Simulation summary

Crystal & Symmetry & System & Method & Remark & Result \\
\hline
MoSeTe/Mo0.5W0.5S2 van der Waals heterostructure & - & - & r²SCAN+rVV10 & - & interface binding energy 17.6 meV/Å^2; interlayer distance d 3.67 angstrom; potential step due to the interface dipole -0.0966 eV \\
orthorhombic CoNiP2 & Pmc21 & - & DFT (r2SCAN) & - & slope of ln(magnetic moment) vs. ln(volume) 2.78; hydrostatic bulk modulus 166 GPa \\
tetragonal LiBaNpF8 & I-4 & - & DFT (r2SCAN) & - & me* (DOS) 32 m₀; conduction band effective density of states Nc at room temperature 4.5e+21 cm⁻³; CB1–CB2 separation within the CBM spin channel 0.00 eV; opposite-spin CB edge relative to the overall CB minimum 0.94 eV; hole density-of-states effective mass 18 m₀; VB effective density of states at room temperature 2e+21 cm⁻³ \\
monoclinic K2MoO3S & C2/m & - & DFT (r2SCAN) & - & energy above the ground-state hull 0.0 meV atom⁻¹; cohesive energy of the solid 4.68 eV/atom; density 2.95 g/cm3 \\
cubic Cu3MgMn4O12 & Im-3 & - & hybrid DFT (HSE06) & - & max. abs. magnetic moment per Mn atom (within atomic spheres) 2.59 μ_B; max. abs. magnetic moment per Cu atom (within atomic spheres) 0.71 μ_B \\
amorphous B57Ge43 oxide & - & - & r²SCAN with HSE06's shift & a learned potential made the glass & calculated Tauc bandgap Eg 5.738 eV; refractive index at 633 nm 1.549 \\
half-Heusler MnPdSb & F-43m & - & DFT (r2SCAN) & - & Fermi-level density of states 0.30 per eV per atom \\
monoclinic NiGa2GeO6 & C2/c & - & r²SCAN+U and HSE06 & - & frequency of the strongest IR mode 413 1/cm; intensity of the strongest infrared line 1081 km/mol; total infrared intensity 6289 km/mol; maximum polar LO phonon wavenumber 837 1/cm \\
hexagonal YMgZn4 & P6/mmm & - & DFT (r2SCAN) & - & shear modulus of elasticity 43.9 GPa; tensile modulus 110 GPa; Poisson's ratio ν 0.25; density 5.70 g/cm3; hydrostatic bulk modulus 71.4 GPa; universal anisotropy index A^U 0.29 \\
TaMoN2 & Pmm2 & Pmm2 order with 33% unlike pairs & PET-OMAD-S (machine-learned potential) & - & ΔHf -0.96 eV/atom \\
orthorhombic VMo2Al & Ama2 & - & DFT (r2SCAN) & - & ρλ along the worst axis 24.6 ×10⁻¹⁶ Ω m² \\
orthorhombic Be2Ag4SiGeS8 & Amm2 & - & MS1 & - & calculated direct band gap 1.354 eV \\
trigonal Pt9AlGa2 & P-3m1 & - & AM05 & - & ΔHf -0.54 eV/atom \\
rhombohedral Fe3Se8 & R-3 & - & hybrid DFT (HSE06) & - & calculated band-gap energy 0.00 eV \\
monoclinic Mg3Zn3GeS8 & C2/m & - & DFT-PBEsol & - & lowest optical-branch frequency at the BZ center (negative for an imaginary mode) -112.3 1/cm \\
rhombohedral Mg4Pt5Sn6 & R3m & - & DFT (r2SCAN) & - & volume 21.1 Å3/atom \\